SnBaCl4 (R-3m, no. 166); rev-vdW-DF2; unit cell volume (hexagonal axes, 18 atoms) 537.9 Å³
ZnMg2N2 (I4/mmm, no. 139); DFT (r2SCAN); unit cell volume 159.0 Å³; number of formula units Z 2
L10 ZnPt; DFT (r2SCAN); unit cell volume (2 atoms) 28.47 Å³
KCs2AsI6 (Fm-3m, no. 225); DFT-PBE; unit cell volume (Z = 4) 1981 Å³